epsilon-SnAg₃ [Pmmn, No. 59] was studied in PBEsol + SOC, where its intraband plasma frequency Ωp equals 6.5 eV, its rms Fermi velocity equals 1.05 ×10⁶ m/s, its DOS at EF summed over both spin channels equals 0.26 per eV per atom, its electron-phonon coupling strength equals 0.31, its λtr equals 0.32 and its phonon energy at which the cumulative transport electron-phonon coupling reaches half its total equals 9.5 meV.
Ni₂ScSi₂ [I4/mmm, No. 139] was studied in r2SCAN meta-GGA, where its intraband plasma frequency Ωp equals 5.1 eV, its rms Fermi velocity equals 0.45 ×10⁶ m/s, its DOS at EF summed over both spin channels equals 0.67 per eV per atom, its electron-phonon coupling strength equals 0.35, its λtr equals 0.40 and its phonon energy at which the cumulative transport electron-phonon coupling reaches half its total equals 21 meV.
In₈Ag₄Eu [I4/mmm, No. 139] was studied in DFT (PBEsol), where its Drude plasma frequency for carriers of each spin separately equals 3.1 eV, its density of states at the Fermi level per spin equals 0.18 per eV per atom, its λep in each spin channel equals 0.40 and its transport EPC parameter in each spin channel equals 0.41.
Pd₃RuSc₄ [P4/mmm, No. 123] was studied in r2SCAN meta-GGA, where its ωp (E ∥ a) equals 5.0 eV and its plasma energy along the c axis equals 6.2 eV.
Within r2SCAN meta-GGA, Y₅Ge₄ [Cmce, No. 64] is found to have an ωp (E ∥ a) of 0.67 eV, a plasma energy ħω_p in the b direction of 2.7 eV and a plasma energy along the c axis of 2.7 eV.
CuNb₄Si [P4/mcc, No. 124] was studied in r2SCAN meta-GGA, where its intraband plasma frequency Ωp equals 3.2 eV, its rms Fermi velocity equals 0.27 ×10⁶ m/s, its DOS at EF summed over both spin channels equals 0.88 per eV per atom, its electron-phonon coupling strength equals 0.67, its λtr equals 0.68 and its phonon energy at which the cumulative transport electron-phonon coupling reaches half its total equals 16 meV.
Zr₉O₂N₄ [P-3c1, No. 165] was studied in r2SCAN meta-GGA, where its ωp (E ∥ a) equals 2.5 eV and its plasma energy along the c axis equals 3.1 eV.
La3Mg2Ag3In [Amm2] was studied in r2SCAN meta-GGA, where its ωp (E ∥ a) equals 3.9 eV, its plasma energy ħω_p in the b direction equals 2.4 eV and its plasma energy along the c axis equals 2.5 eV.
Within r2SCAN meta-GGA, Ta6RhIr [Pm-3] is found to have an intraband plasma frequency Ωp of 3.8 eV, an rms Fermi velocity of 0.53 ×10⁶ m/s, a DOS at EF summed over both spin channels of 0.33 per eV per atom, an electron-phonon coupling strength of 0.24, a λtr of 0.25 and a phonon energy at which the cumulative transport electron-phonon coupling reaches half its total of 16 meV.
Within PBEsol + SOC, Re₃N [P-6m2, No. 187] is found to have an intraband plasma frequency Ωp of 6.1 eV, an rms Fermi velocity of 0.62 ×10⁶ m/s, an electron–phonon coupling-weighted log-average phonon energy ħω_log of 25 meV, a coupling-weighted RMS phonon energy of 34 meV, an electron-phonon coupling constant λ times mean square phonon energy of 530 meV² and an energy below which phonons contribute 50% of the EPC constant λ of 22 meV.
AlNi₂Sc [Fm-3m, No. 225] was studied in r2SCAN meta-GGA, where its intraband plasma frequency Ωp equals 5.4 eV, its rms Fermi velocity equals 0.53 ×10⁶ m/s, its DOS at EF summed over both spin channels equals 0.54 per eV per atom, its electron-phonon coupling strength equals 0.30, its λtr equals 0.36 and its phonon energy at which the cumulative transport electron-phonon coupling reaches half its total equals 15 meV.
Within PBEsol + SOC, LaTe2 [Pma2] is found to have an intraband plasma frequency Ωp of 4.5 eV, an rms Fermi velocity of 1.08 ×10⁶ m/s, an electron–phonon coupling-weighted log-average phonon energy ħω_log of 6.3 meV, a coupling-weighted RMS phonon energy of 8.5 meV, an electron-phonon coupling constant λ times mean square phonon energy of 43 meV² and an energy below which phonons contribute 50% of the EPC constant λ of 6.7 meV.